We ran r²SCAN+rVV10 on Cs2PbBr4Cl2 (space group No. 139) and found that its density is 4.67 g/cm³ and its cohesive energy is 2.90 eV/atom.

We ran r²SCAN+rVV10 on Cs2GdGaSe4 (space group No. 70) and found that its volume is 54 Å³ per atom.

We ran r2SCAN on Ca2Rh5B4 (space group No. 69) and found that its formation energy is -0.7 eV per atom.

We ran PBEsol on CaY3Pd4 (space group No. 229) (wavelength: 633, thickness: 10) and found that its least plasma energy over polarisations is 5.88 eV, its ratio of the second-greatest to the greatest of the three principal plasma energies is 1, its reflectance at 633 nm is 63 %, its plasmonic quality −ε1/ε2 at 633 nm is 0.85, its lightness L* is 76 and its redness a* is 6.

When Lu2O2(SeO3) (space group No. 36) is calculated with r2SCAN, the density is 7.25 g/cm³, the energy above competing phases is 31 meV/atom and the cohesive energy is 5.88 eV/atom.

We ran PBE on ZnGeTeO6 (space group No. 149) and found that its formation energy is -1.2 eV per atom.

When ScGe (space group No. 63) is calculated with PBE, the volume is 19 Å³ per atom.

When LiIrNbO6 (space group No. 102) is calculated with r2SCAN, the formation energy is -1.8 eV per atom.

When IrCuBe2 (space group No. 225) is calculated with r2SCAN, the magnetic moment is 0.0 μB per atom.

When an ultrathin sheet of ordered W0.5Mo0.5Te2 (space group No. 31) (4 layers) is calculated with PBE+D3(BJ), the cleavage energy is 0.6 J/m².

We ran r2SCAN on Hf2Ag (space group No. 139) and found that its calculated band gap is 0.0 eV.

We ran r2SCAN on Nb3Be2 (space group No. 127) and found that its volume is 14 Å³ per atom.